HSE06 run on GdCa3NP2 [Immm] finished: net moment = 1.00 μB/atom
r2SCAN+U run on MoY2LiO6 [P2_1/c] finished: electron density of states mass = 2.6 m_e, effective density of conduction states at 300 K = 1e+20 per cm³, distance to the next conduction band of its spin = 0.02 eV, hole mass = 16 m_e, hole density of states mass = 17 m_e, effective density of valence states at 300 K = 1.8e+21 per cm³
r2SCAN+rVV10 run on AuRuBa2N [P4/mmm] finished: absorption of a small sphere in water (400 to 700 nm) = 28 μm²/μm³, absorption of a small sphere in water (700 to 1350 nm) = 7.4 μm²/μm³
r²SCAN run on Al2PtPdBa [P4/nmm] finished: plasma frequency = 4.57 eV, rms Fermi velocity = 5.52 ×10⁵ m/s, resistivity times mean free path = 13.7 ×10⁻¹⁶ Ω m², lowest plasma frequency = 3.10 eV, highest plasma frequency = 5.15 eV, resistivity times mean free path along best axis = 10.5 ×10⁻¹⁶ Ω m²